Computed values

chalcopyrite MgSnP2
functional: HSE06+D3
magnetic moment per atom: 0.00 Bohr magnetons per atom

Ca3CrN3 (Cmcm)
functional: DFT-r2SCAN
conduction-band effective mass: 0.96 mₑ

film of MgCu2 on 6H-SiC(000-1)
functional: r²SCAN with HSE06 band edges
remark: this method failed its lab check
n-SBH: 1.54 eV
p-SBH: 1.37 eV

Ho2Al3Ge4 (Cmce)
functional: DFT-r2SCAN
Ge 4p orbital occupancy per atom: 3.0
normalized first moment of the occupied Ge 4p projected density of states about E_F: -3.60 eV

SrNiSn3 (I4mm), (0 0 1)-oriented surface, Ni-terminated, with 2 Sn beneath
functional: DFT-r2SCAN
vacuum work function: 4.53 eV

Mn2FeGeN (P4/mmm)
functional: DFT-r2SCAN
imaginary part of the interband dielectric function at 0.5 eV: 45
imaginary part of the interband dielectric function at 0.75 eV: 36
imaginary part of the interband dielectric function at 1 eV: 37
imaginary part of the interband dielectric function at 1.25 eV: 33
imaginary part of the interband dielectric function at 1.5 eV: 28
imaginary part of the interband dielectric function at 2 eV: 19

La5BiTe4 (I4/mmm)
functional: r²SCAN+rVV10
ω_p: 4.21 eV
√⟨v_F²⟩: 6.35 ×10⁵ m/s
resistivity–mean free path product (ρλ): 18.4 ×10⁻¹⁶ Ω m²
ħω_p,min: 3.91 eV
ħω_p (max): 4.34 eV
resistivity × MFP along the best axis: 16.9 ×10⁻¹⁶ Ω m²

KIrS2 (R3m)
functional: DFT-r2SCAN
lowest zone-center optical phonon frequency (negative if imaginary): 107.2 cm-1
κ_l,avg (300 K): 16.71 W/m-K
κ_L (⊥ c, 300 K): 23.29 W/m-K
lattice contribution to the c-axis thermal conductivity at 300 K: 3.564 W/m-K
directionally averaged lattice thermal conductivity at 300 K without isotope scattering: 17.13 W/m-K

stannite-type Cu2HgSnTe4, Cr on the Sn site, 1-in-4 replacement
functional: MACE-MPA-0 (machine-learned potential)
ΔE_sub: 0.85 eV

HfCu4Zn8 (I4/mmm)
functional: DFT-r2SCAN
ρλ along the worst axis: 15.0 ×10⁻¹⁶ Ω m²

Sc4PdNi2Cu (R-3m), neutral Cu antisite on the Sc site (next to 3 Cu, 4 Ni and 1 Pd), supercell size: 32 atoms
functional: DFT (LDA)
average DOS within approximately ±0.4 eV of the Fermi level: 0.697 states/eV per atom

Pa-3 CuS2(110) on Pnma YScO3(001)
functional: r²SCAN+rVV10
closest atomic contact across the interface: 1.95 angstrom
interface dipole barrier: 0.569 eV

Pd3AgZn12 (P4/mmm)
functional: DFT-r2SCAN
ħω_p (intraband, unscreened): 8.31 eV
minimum Drude plasma frequency over polarization directions: 8.03 eV
first (lowest) plasmon energy: 12.93 eV
plasmonic figure of merit −ε′/ε″ at 633 nm: 0.95
solar absorptivity of the opaque material: 21 %
luminous transmittance T_lum for a 10 nm thin film: 29 %

TiFeCuGa (F-43m)
functional: DFT-r2SCAN
remark: metallic, and in good metals electrons carry most of the heat
B/G: 2.17
longitudinal wave velocity: 5.65 km/s
transverse elastic wave velocity v_t: 3.02 km/s
mean sound velocity v_m: 3.37 km/s
θ_D: 425 K
glass limit of κ_lat: 1.2 W/m-K

Hg4ZnSe2Te3 (R3m), (11-20)-plane biaxial strain: -1%
functional: rev-vdW-DF2
ΔE vs. the undeformed cell: 1.069 meV/atom
mean in-plane normal stress in the tension-positive convention: -0.575 GPa

Cu2GeS3 (copper germanium sulphide) (Imm2), neutral Cu vacancy, Cu-rich conditions
functional: DFT-r2SCAN
ΔE_f without atomic relaxation: 0.66 eV
net moment change: 0.0 Bohr magnetons